First-principles data

Al₅AsN₃P [R3m, no. 160] | PBEsol | cell volume (hexagonal axes): 420.1 Å³ | number of atoms in the cell: 30
MgCd2SSe2 [P3m1] | TPSS | cell volume: 129.2 Å³ | number of atoms in the cell: 6